| Compound | Symmetry | System | Theory | Remark | Result |
|---|---|---|---|---|---|
| Hf$_{4}$C$_{3}$O | R-3m | - | r2SCAN | - | mass per unit volume 12.83 g/cm3; E$_{hull}$ (compound itself excluded from the hull) 68 meV/atom; E$_{coh}$ per atom 7.89 eV/atom; density of states at the Fermi energy 0.29 per eV per atom |
| Mn$_{2}$VO$_{6}$ | P4$_{2}$/mnm | - | r²SCAN+U | - | Curie temperature (Tc) 153 K; T$_{MFA}$ 281 K; T$_{CW}$ 79 K; total magnon bandwidth W$_{mag}$ 295 meV; spin-wave stiffness constant D 47 meV Å²; exchange stiffness 1.6 pJ/m |
| CuAl$_{5}$Se$_{8}$ | C2 | - | r2SCAN | - | Fröhlich coupling constant α for electrons 0.491; electron polaron binding energy 20 meV; electron polaron effective mass 0.28 m0; effective LO phonon energy ħω_LO 40 meV |
| BaRhAl$_{6}$ | P4/mmm | - | r2SCAN | - | electric field gradient V$_{zz}$ at Ba 5.88 ×10²¹ V/m²; η$_{Q}$(Ba) 0.00; magnitude of the Ba quadrupole coupling constant 33.6 MHz; highest zero-field quadrupole resonance frequency of the Ba nuclei 16.8 MHz; electric field gradient V$_{zz}$ at Rh 1.04 ×10²¹ V/m²; η$_{Q}$(Rh) 0.00 |
| BaTa$_{2}$O$_{6}$ | P-31m | -3% biaxial strain parallel to (11-20) | SevenNet-l3i5 (machine-learned potential) | - | E$_{strain}$ 12.50 meV/atom; mean in-plane normal stress in the tension-positive convention -4.163 GPa |
| La2GeAt2 | R-3m | - | r²SCAN with spin–orbit coupling | - | electronic band gap at the r2SCAN+SOC level 0.35 eV |
| La$_{2}$Be$_{2}$SiO$_{7}$ | P-42$_{1}$m | - | HSE06 | - | calculated direct gap E$_{g}$^dir 6.57 eV; calculated band-gap energy (incl. SOC) 6.56 eV |
| BaAuZnIn | R3m | - | PBEsol | - | electrical resistivity at 300 K 53.3 μΩ-cm |
| AgSbF$_{6}$ | Ia-3 | Sb$_\text{i}$ | r²SCAN with HSE06 band edges | further charges may be stable | transition level ε(+3/+1) measured from the VBM 0.82 eV; transition level ε(+3/+1) measured down from the CBM 2.92 eV |
| half-Heusler TaFeSb | - | - | r2SCAN | - | effective LO phonon energy ħω_LO 44 meV |
| NaFeP2O7 | P21/c | - | r²SCAN+U | - | shear elastic modulus 48.2 GPa; Young's modulus 120 GPa; transverse contraction ratio 0.25; mass per unit volume 3.25 g/cm3; bulk modulus 78.0 GPa; universal anisotropy index A^U 0.49 |
| HfTaN | P4/nmm | - | HSE06 | - | N(E) within ~0.4 eV of E$_{F}$ 0.334 states/eV per atom |